Crystal  Space group  Functional  Remark  Result
In3AuPd  P2/m  MACE-MPA-0 (machine-learned potential)  -  unit-cell volume (10 atoms) 218.7 Å³
C8H12N2NiO4S  Pmc21  r2SCAN+rVV10  -  volume of the conventional unit cell (56 atoms) 485.5 Å³; volume per atom 8.670 Å³
Sr2ZnPBi  Cmc21  PET-MAD-S 1.6+D3(BJ) (machine-learned potential)  -  conventional cell volume (20 atoms) 566.7 Å³
Cs2CdGe3S8  P212121  revPBE  it relaxed far from the starting structure  conventional cell volume 1985 Å³; number of formula units Z 4
BeCd4Se5  I-4  r2SCAN+rVV10  -  unit cell volume (20 atoms) 511.8 Å³
AuCu2SbS4  I-42m  r2SCAN  -  cell volume 330.4 Å³; number of atoms in the cell 16
PtLaGe2Si  I4mm  r2SCAN  -  conventional cell volume 195.9 Å³; number of atoms in the cell 10
AlYN2  R3m  PBE  -  conventional cell volume (hexagonal axes) 174.1 Å³; number of atoms in the cell 12